DFT results

* C6H26As2Mn3N8S6 [P-1, #2]: r²SCAN+rVV10 elastic constant C11 41.1 GPa, elastic constant C12 10.7 GPa, elastic constant C13 15.5 GPa, elastic constant C22 34.9 GPa, elastic constant C23 17.5 GPa, elastic constant C33 44.3 GPa
* barium metavanadate (BaV2O6) [C222, #21]: GW (G0W0 from r²SCAN) computed minimum direct band gap 5.16 eV, spectral weight of the quasiparticle peak at the VBM 0.73, spectral weight of the quasiparticle peak at the CBM 0.75, computed band gap with SOC 5.09 eV, computed E_g^dir (with SOC) 5.16 eV